Ca2GeAs2 in P2_1/c / DFT (r2SCAN) / bulk modulus 47 GPa
ordered Zr2Ge0.5Si0.5 in I422, -4.5% biaxial strain in the (100) plane / MS-B86bl / density of states within about 0.2 eV of the Fermi level 0.449 states/eV per atom / energy relative to the unstrained cell 71.71 meV/atom / mean in-plane stress, positive in tension -13.68 GPa
tetradymite-type Sb2Te2Se in R-3m / r²SCAN+rVV10 / mean on site force constant (Sb) 73 N/m / mean on site force constant (Te) 74 N/m / mean on site force constant (Se) 57 N/m
Hf3CN2 in Immm / DFT (r2SCAN) / calculated band gap 0.0 eV
CuSn2 in Pnma / DFT (r2SCAN) / formation energy 0.1 eV/atom
AlSc2GaN4 in Cm / DFT (PBEsol) / formation energy -1.3 eV/atom
Hf3ScC2Se2 in P3m1 / DFT (r2SCAN) / absorption of a small sphere in water (400 to 700 nm) 18 μm²/μm³ / absorption of a small sphere in water (700 to 1350 nm) 6.1 μm²/μm³
CaPtAs in P-6m2 / DFT (r2SCAN) / permittivity at 633 nm (ε1) -6.6 / permittivity at 633 nm (ε2) 11
Ag(001) coating on KTaO3(110) / r²SCAN+rVV10 / spacing 2.12 Å
AgSbS in Pnma / HSE06 with spin-orbit coupling where it matters, at 300 K / density-of-states mass of the holes in HSE06 0.41 mₑ
ScFrO2 in I-42d / r²SCAN0 / volume 21 Å³/atom
a-SiMgOxNy (Si:Mg = 87:13, O:N = 34:66) / r²SCAN+rVV10 (remark: a learned potential made the glass) / density 2.87 g/cm³